Calculated properties

- Sr2CeRhO6 (P21/c, #14): r2SCAN meta-GGA cerium 5d occupation number per atom 1.6, cerium 5d band centre (filled states only, valence band top at zero) -3.77 eV, cerium 4f occupation number per atom 1.0, cerium 4f band centre (filled states only, valence band top at zero) -2.26 eV, rhodium 4d occupation number per atom 6.9, rhodium 4d band centre (filled states only, valence band top at zero) -3.43 eV
- SrCa6Ag2 (C2/m, #12): r2SCAN meta-GGA silver 4d occupation number per atom 9.9, band center ε_4d − EF of occupied Ag states -5.09 eV